Calculated properties

TiVC2 (space group P4/mmm, tetragonal) was studied in PET-OMat-S (machine-learned potential), where its ΔH_f equals -0.68 eV atom⁻¹.
Within DFT-r2SCAN, ordered Rb0.75Na0.25TaO3 (space group Amm2, orthorhombic) (NSP calculation) is found to have a ΔH_f of -2.84 eV atom⁻¹.
Li6BN3 (space group Pmmm, orthorhombic) was studied in DFT-r2SCAN, where its ΔH_f equals -0.72 eV atom⁻¹.
Within HSE06+D3, BiAsS3 (space group R3c, rhombohedral) is found to have a ΔH_f of -0.22 eV atom⁻¹.
Within DFT-r2SCAN, Ba2SeCl3 (space group I4/mmm, tetragonal) is found to have a ΔH_f of -2.54 eV atom⁻¹.
Sn2SeBr2 (space group C2/m, monoclinic) was studied in r2SCAN+rVV10, where its ΔH_f equals -0.65 eV atom⁻¹.
Within r2SCAN+rVV10, ArK2Te (space group Fm-3m, cubic) is found to have a ΔH_f of -0.92 eV atom⁻¹.
manganite (MnO(OH)) was studied in DFT-r2SCAN, where its ΔH_f equals -1.71 eV atom⁻¹. In the lab, it shows a formation enthalpy of -577 kJ/mol (monoclinic, 298 K).
BaSrP4N8 (space group Imm2) was studied in DFT-r2SCAN, where its ΔH_f equals -1.05 eV atom⁻¹.
PNCl2 (space group Ama2, orthorhombic) was studied in rev-vdW-DF2, where its ΔH_f equals -0.64 eV atom⁻¹. Experiment gives P3N3Cl6 (Pnma) a formation enthalpy of -194.1 kcal/mol, or -0.7014 eV/atom (298 K).
CuFe2CrS5 (space group P21/c, monoclinic) was studied in DFT-r2SCAN, where its ΔH_f equals -0.65 eV atom⁻¹.
Ta4Ni2H3 (space group P-4m2, tetragonal) was studied in DFT-r2SCAN, where its ΔH_f equals -0.17 eV atom⁻¹.
Within DFT-r2SCAN, ScBe2Si2 (space group P-3m1) is found to have a ΔH_f of -0.18 eV atom⁻¹.
TiCrBe4 (space group P-3m1) was studied in DFT-r2SCAN, where its ΔH_f equals -0.22 eV atom⁻¹.
CoCl2 (space group Cm, monoclinic) was studied in r2SCAN+rVV10, where its ΔH_f equals -1.03 eV atom⁻¹. Experimentally, CoCl2 (CdI2 type) has a formation enthalpy of -78 kcal/mol.
Within r2SCAN+rVV10, rhombohedral CrCl3 (space group R-3, rhombohedral) is found to have a ΔH_f of -1.59 eV atom⁻¹. Experiment gives CrCl3 (phase not stated) a formation enthalpy of -556.5 kJ/mol, or -1.442 eV/atom (298 K).
Within DFT-r2SCAN, ordered Al0.25Ga0.75P (space group P-43m, cubic) (remark: doubtful: it includes the strain energy of another functional's geometry) is found to have a ΔH_f of -0.57 eV atom⁻¹.
RaPb3 (space group P63/mmc, hexagonal) was studied in DFT-PBEsol, where its ΔH_f equals -0.33 eV atom⁻¹.
NaAgMnCl4 (space group P2/m, monoclinic) was studied in r2SCAN+U+rVV10, where its ΔH_f equals -1.46 eV atom⁻¹.
Within DFT-HSE06, CuSi2P3 (space group Imm2, orthorhombic) is found to have a ΔH_f of -0.26 eV atom⁻¹.
Sr2CuTaO6 (space group I4/m, tetragonal) was studied in DFT-r2SCAN, where its ΔH_f equals -2.64 eV atom⁻¹.
Within DFT-r2SCAN, Li2AlSi (space group F-43m, cubic) is found to have a ΔH_f of -0.05 eV atom⁻¹.
Within DFT-r2SCAN, TiNb2Re (space group Fm-3m, cubic) is found to have a ΔH_f of -0.21 eV atom⁻¹.
Within DFT-r2SCAN, ordered Cd0.2Mg0.8S (space group R3m, rhombohedral) is found to have a ΔH_f of -1.48 eV atom⁻¹.
Within r2SCAN+U, Mn7CrO12 (space group C2/c, monoclinic) is found to have a ΔH_f of -2.07 eV atom⁻¹.
Within DFT-r2SCAN, Li3B2O4F (space group P-1, triclinic) is found to have a ΔH_f of -2.66 eV atom⁻¹.
Within DFT-PBEsol, AsP (space group R3m, rhombohedral) is found to have a ΔH_f of 0.03 eV atom⁻¹.
WAlN2 (space group P3m1, trigonal) was studied in PET-OMat-S (machine-learned potential), where its ΔH_f equals -0.70 eV atom⁻¹.
ZrMoBr2Cl6 (space group P2, monoclinic) was studied in r2SCAN+U+rVV10, where its ΔH_f equals -1.44 eV atom⁻¹.
Within LAK, AuAg2In (space group P-3m1, trigonal) (remark: doubtful: it includes the strain energy of another functional's geometry) is found to have a ΔH_f of 0.11 eV atom⁻¹.
Within DFT-PBE, HfZrNb2O8 (space group P422) is found to have a ΔH_f of -2.91 eV atom⁻¹.
NbTeCl3 (space group C2, monoclinic) was studied in r2SCAN+rVV10, where its ΔH_f equals -1.18 eV atom⁻¹.